Computed values

* Sc2AgCu [Cmcm, #63]: N12 enthalpy of formation -0.16 eV per atom
* KCdSbSe3 [P21/m]: r2SCAN+rVV10 dNN(Sb–Se) 2.59 Å, dNN(Cd–Se) 2.65 Å, dNN(K–Se) 3.32 Å
* IrSbS [Pca21, #29]: DFT (r2SCAN) largest thickness-shear coupling k² 0.2 %, largest effective e31 of a substrate-clamped film 0.21 C/m², max. energy harvesting FoM 0.3 GPa
* Pt2In3 [P-3m1, #164]: DFT (r2SCAN) single-axis rms displacement u_rms (Pt, 0 K) 0.034 Å, single-axis rms displacement u_rms (In, 0 K) 0.038 Å
* FrAu2CuSe2 [C2/m, #12], -2% uniaxial strain along [010]: DFT (PBEsol) lowest optical phonon frequency at Γ (imaginary shown as negative) 34.58 cm-1, average high-frequency dielectric constant 6.478, zero-frequency electronic refractive index (directional average) 2.545
* VCrIrAl [F-43m, #216]: DFT (r2SCAN) unscreened plasma energy of the conduction electrons 3.70 eV, lowest plasmon energy 20.12 eV, solar energy absorption of an opaque layer 49 %, fraction of daylight transmitted by a 10-nm-thick film 15 %, mean imaginary dielectric constant ε₂ due to interband transitions at wavelengths of 800 to 2500 nm 19
* GeSeS [Pmm2]: r2SCAN+rVV10 dNN(Ge–S) 2.25 Å, dNN(Ge–Se) 2.36 Å
* Li2AgP2O7 [C2/c, #15]: DFT (r2SCAN) paramagnetic Curie–Weiss temperature -26 K
* CaRhSn [Pnma, #62]: DFT (r2SCAN) ωp 3.94 eV, vF,rms 4.73 ×10⁵ m/s, interconnect figure of merit ρλ 15.7 ×10⁻¹⁶ Ω m², lowest Drude plasma frequency 3.08 eV, highest plasma frequency ωp in any direction 4.80 eV, resistivity scaling figure of merit ρλ for the best axis 10.7 ×10⁻¹⁶ Ω m²
* CaAu2GeSe2S2 [C2, #5]: r2SCAN+rVV10 hole DOS effective mass 0.77 mₑ, NV (300 K) 1.7e+19 per cm³, energy offset between the first and second valence bands 0.67 eV
* Y4TiGe3O14 [R-3m, #166]: G0W0 with spin-orbit coupling calculated band gap 5.16 eV
* Ca3RhPd [Fmmm, #69]: DFT (r2SCAN) CIELAB lightness L* 74, a* coordinate in CIELAB color space 1, yellowness (b*) 0.00, CIELAB chroma C* 1
* Fe13Ge3 [Pm-3m]: DFT (r2SCAN) iron 3d density of states at the Fermi energy per eV per iron atom 0.66, germanium 4s density of states at the Fermi energy per eV per germanium atom 0.048, germanium 4p density of states at the Fermi energy per eV per germanium atom 0.23
* Cs3HgF6 [P21/c, #14]: DFT (r2SCAN) splitting between the top valence band and the next same-spin band 0.00 eV
* BeCdSe2 [P-4m2, #115], +1% biaxial strain in the (001) plane: WC E_strain 1.002 meV/atom, average in-plane normal stress (+ tensile, − compressive) 0.738 GPa
* PrCo2Al8 [Pbam, #55]: DFT (r2SCAN) ωp 2.41 eV, vF,rms 3.08 ×10⁵ m/s, interconnect figure of merit ρλ 29.2 ×10⁻¹⁶ Ω m², lowest Drude plasma frequency 1.55 eV, highest plasma frequency ωp in any direction 3.20 eV, resistivity scaling figure of merit ρλ for the best axis 19.5 ×10⁻¹⁶ Ω m²
* Sr3SiO [Imma, #74]: DFT (r2SCAN) orientationally averaged effective hole mass (harmonic average) 0.137 mₑ, maximum zone-centre vibrational frequency of the computational cell 352.7 cm-1
* Sr3Sc2ZrAs6 [C2/m, #12]: r2SCAN+rVV10 CIELAB lightness L* 66, a* coordinate in CIELAB color space -2, yellowness (b*) 8, CIELAB chroma C* 8
* AgBS2 [R3c], holes: r2SCAN + spin-orbit coupling Seebeck coefficient α for a doping density of 1e+18/cm³ at 600 K 688 μV K⁻¹, Seebeck coefficient α for a doping density of 1e+19/cm³ at 600 K 490 μV K⁻¹, Seebeck coefficient α for a doping density of 1e+20/cm³ at 600 K 292 μV K⁻¹, Seebeck coefficient α for a doping density of 1e+21/cm³ at 600 K 104 μV K⁻¹
* Fe2P3O10Cl [Pc]: DFT (r2SCAN) enthalpy of formation -2.06 eV per atom
* MgCdSn2P4 [I-4, #82]: r2SCAN + spin-orbit coupling carrier concentration n = p in the undoped material at 900 K 6.7e+15 per cm³
* YRhTe [F-43m, #216], at 300 K: DFT (r2SCAN) κph 7.2 W/m-K, kL (no isotope scattering) 7.3 W/m-K, lattice thermal conductivity of a polycrystal with 100 nm grains 5.1 W/m-K, lattice thermal diffusivity (D_lat) 4.2 mm²/s, ρc_v 1.74 MJ/(m³ K), heat-capacity-weighted phonon–phonon linewidth in per cent of frequency 0.72
* In2AlAs3 [I-4m2, #119], free carriers (electrons): r2SCAN + spin-orbit coupling maximum PF/τ at room temperature 0.96 ×10¹⁰ W/(m K² s), maximum PF/τ at 600 K 2.6 ×10¹⁰ W/(m K² s), maximum PF/τ at 900 K 7.6 ×10¹⁰ W/(m K² s)
* Co2VSiGe [Cmcm, #63]: PBEsol+DMFT calculated band gap 0.00 eV